Computed values

| formula | space group | method | result |
|---|---|---|---|
| AuAg3Sn4 | C2/m | GGA-PBEsol | volume of the unit cell 365.5 Å³; number of formula units Z 2; volume per atom 22.84 Å³ |
| Ga₂Hf₃Ni₄Sb₂Zr | C2 | r²SCAN | unit cell volume 424.4 Å³; number of formula units Z 2 |
| wurtz-stannite Cu₂MgS₄Si | - | LAK | unit cell volume (16 atoms) 309.1 Å³; volume per atom 19.32 Å³ |
| Ba2PbS3 | P-3m1 | r²SCAN | unit cell volume 185.3 Å³; number of formula units Z 1 |
| MnGa2Si3 | C2/m | r²SCAN | cell volume V 2536 Å³; number of formula units Z 24; volume per atom 17.61 Å³ |
| ordered Hf₁.₅Zr₀.₅Si | P6̄2m | r²SCAN | unit cell volume 343.4 Å³; number of atoms in the cell 18 |
| BiBrI₂O₆ | C2 | vdW-DF3-opt2 | cell volume V 371.6 Å³; number of atoms in the cell 20 |
| AlPdPrPt | P6₃mc | GGA-PBEsol | unit-cell volume 152.6 Å³; number of atoms in the cell 8 |
| BiO₁₂Sb₇ | P1 | SevenNet-l3i5+D3(BJ) (machine-learned potential) | unit cell volume 318.3 Å³; number of atoms in the cell 20; volume per atom 15.92 Å³ |
| AgEuSb | P6₃/mmc | r²SCAN | cell volume 162.5 Å³; number of formula units Z 2; volume per atom 27.08 Å³ |
| Cd₂O₈Zr₃ | C2/m | LDA | unit-cell volume (26 atoms) 355.6 Å³; volume per atom 13.68 Å³ |
| Cr₂Mn₃V₄ | P3̄m1 | r²SCAN | volume of the conventional unit cell 105.5 Å³; number of formula units Z 1 |
| Ca2Ga4SnGe | Cmmm | PET-MAD-S 1.6 (machine-learned potential) | conventional cell volume 336.5 Å³; number of formula units Z 2; volume per atom 21.03 Å³ |
| AgIn₅ | P4/mmm | HSE | cell volume (6 atoms) 148.7 Å³; volume per atom 24.79 Å³ |
| Cd₃Nb₂P₆S₆Ta₇ | P6̄2m | GGA-PBEsol | unit-cell volume 425.0 Å³; number of atoms in the cell 24 |
| Ag3BiS4 | I-42m | r²SCAN | volume of the conventional unit cell 399.1 Å³; number of atoms in the cell 16 |
| CSn | C2/m | GGA-PBE | unit cell volume (8 atoms) 135.7 Å³ |
| In3NbO4 | Imm2 | WC | conventional cell volume 303.8 Å³; number of atoms in the cell 16 |
| AlGdO₃ | Pm3̄m | r²SCAN | unit cell volume 50.85 Å³; number of formula units Z 1; volume per atom 10.17 Å³ |
| Bi2Se3 | P21/m | r²SCAN | unit cell volume 319.3 Å³; number of formula units Z 2; volume per atom 31.93 Å³ |
| Zr2SnSe6 | P-31m | r2SCAN+rVV10 | unit cell volume (9 atoms) 235.9 Å³ |
| C₃Ga₃Ta₂V₄ | C2/c | r²SCAN | cell volume V 600.5 Å³; number of atoms in the cell 48 |
| AsB₂N | Cm | PET-MAD-S 1.6 (machine-learned potential) | unit cell volume 225.7 Å³; number of atoms in the cell 24 |
| LaRu₂Sn₂Y | P4mm | r2SCAN+SOC | volume of the conventional unit cell (6 atoms) 144.7 Å³; volume per atom 24.12 Å³ |